DFT results

crystal; symmetry; method; average DOS within approximately ±0.2 eV of the Fermi level [states/eV per atom]
VGa3; I4/mmm; r²SCAN+SOC; 0.193